First-principles data

When a Cu interstitial (Cuᵢ) in MgCN₂ (No. 194) is calculated with r²SCAN with HSE06 band edges (remark: further charges may be stable), the photoluminescence linewidth at 300 K for recombination of a valence-band hole with the defect in charge state -1 is 0.81 eV. We ran r²SCAN with HSE06 band edges on a Mg dopant on an Er site (Mg_Er) in NaErS₂ (No. 166) and found that its emission FWHM at 300 K for electron capture in charge state 0 is 0.47 eV. When a Te antisite on the Hg site (Te_Hg) in ordered Mg₀.₅Hg₀.₅Te (No. 122) is calculated with r²SCAN+rVV10 with HSE06 band edges (remark: further charges may be stable), the emission FWHM at 300 K for electron capture in charge state +1 is 0.37 eV. When Co on Ga's site in wurtzite GaN (P63mc) is calculated with r²SCAN with HSE06 band edges, the photoluminescence linewidth at 300 K for recombination of a valence-band hole with the defect in charge state -1 is 0.41 eV.